Compound; Space group; Case; Theory; Remark; Result
K2Li(SCN)3; Pna21; -; r²SCAN; -; "nearest neighbours (C–N) 1.18 Å; nearest neighbours (C–S) 1.63 Å; nearest neighbours (Li–N) 2.00 Å; nearest neighbours (K–N) 2.89 Å"
bustamite-type CaFeSi2O6; -; -; r2SCAN+U; -; "nearest neighbours (Si–O) 1.59 Å; nearest neighbours (Fe–O) 1.97 Å; nearest neighbours (Ca–O) 2.29 Å"
WRu3; P63/mmc; (10-11) surface, outermost layer WRu, subsurface 2 Ru; r²SCAN; -; surface energy 3.1 J/m²
Y5Te7; C2/m; -; r2SCAN+rVV10; -; theoretical band gap with spin-orbit coupling 0.00 eV
In3GaS3Se3; R3; -1% biaxial strain in the (0001) plane; GGA-PBEsol; -; lowest optical phonon at the zone centre (negative if imaginary) 47.98 cm⁻¹
Al3Pd on an a-Al2O3 substrate; -; -; r2SCAN with HSE06 band edges; "a learned potential made the glass; doubtful"; hole barrier 4.737 eV
TiMoN2; P63/mmc; temperature: 300, mass of: N, mass: 3.0; Boltzmann equation in r2SCAN, with N's mass set to 3; -; "mean width of the phonons, as a share of their frequency, at 300 K by the Boltzmann equation in r2SCAN, with one element's mass changed 0.29 %; share of the lattice thermal conductivity that is tunnelling between modes at 300 K by the Boltzmann equation in r2SCAN, with one element's mass changed 0.12 %; share of the heat-carrying phonons' scattering that is by four-phonon collisions at 300 K by the Boltzmann equation in r2SCAN, with one element's mass changed 2.6 %; free path beyond which half of the heat is carried at 300 K by the Boltzmann equation in r2SCAN, with one element's mass changed 165.9 nm"
CaThV2O8; I-4m2; -; r2SCAN+U; -; volume 14 Å³ per atom